{"compound": "rhombohedral lithium platinum oxide (Li4Pt3O8)", "space_group": "R-3m", "method": "r²SCAN", "total spin moment per formula unit [μB]": 0.00}